Computed values

optB86b-vdW gives SnGeSeTe [P2₁/m] a volume of the unit cell of 223.2 Å³, a number of formula units Z of 2 and a volume per atom of 27.90 Å³. DFT (PBEsol) gives Y₂ZnNiB₂N₂ [P4̄m2] a conventional cell volume of 92.46 Å³ and a number of atoms in the cell of 8. DFT (PBEsol) predicts that WCu [R3̄m] has a cell volume (hexagonal axes) of 83.69 Å³ and a number of formula units Z of 3. DFT (PBE) predicts that CeNiC₂ [Amm2] has a volume of the unit cell (8 atoms) of 104.6 Å³. r2SCAN meta-GGA gives Co8Ga7Ge5 [P3m1] a cell volume (Z = 1) of 265.4 Å³. DFT (PBEsol) gives MgCu2TiS4 [I-4] a unit-cell volume (Z = 2) of 306.4 Å³. r2SCAN meta-GGA gives YTi₂Ir₂ [I4/mmm] a unit-cell volume of 191.9 Å³, a number of atoms in the cell of 10 and a volume per atom of 19.19 Å³. PET-OMat-S (machine-learned potential) predicts that Ag5Au [Pmmm] has a cell volume V (Z = 1) of 107.0 Å³. DFT (PBE) gives Mg2PtSi [P63/mmc] a cell volume V of 137.8 Å³ and a number of formula units Z of 2. HSE06 hybrid DFT gives FrCsAt₂ [P4/mmm] a unit-cell volume (Z = 1) of 217.7 Å³ and a volume per atom of 54.41 Å³. DFT (PBE) gives Gd3AlO6 [Cmc21] a conventional cell volume of 556.0 Å³, a number of formula units Z of 4 and a volume per atom of 13.90 Å³. r²SCAN+rVV10 gives AuBO₃ [P6₃/mmc] a volume of the conventional unit cell (30 atoms) of 325.8 Å³. DFT (PBE) predicts that Ge2Sn [P3m1] has a conventional cell volume (Z = 4) of 335.0 Å³ and a volume per atom of 27.91 Å³. PET-OMat-S (machine-learned potential) gives B2 CoGa [Pm-3m] a volume of the conventional unit cell of 23.96 Å³, a number of atoms in the cell of 2 and a volume per atom of 11.98 Å³. r²SCAN+rVV10 gives YCr₂As₃ [P6₃/mmc] a unit cell volume of 226.8 Å³, a number of formula units Z of 2 and a volume per atom of 18.90 Å³. DFT (PBEsol) predicts that PdNi₃Au₃In₅ [P3m1] has a unit cell volume (12 atoms) of 224.2 Å³.